InNiSm (space group P-62m) by r2SCAN meta-GGA (remark: 4f levels left out) -> calculated E_g 0.0 eV
CaF2 (space group P63/mmc), at 12 GPa by WC -> calculated E_g 6.4 eV [lab value: CaF2 (Fm-3m) at ambient pressure: band gap 12.6 eV]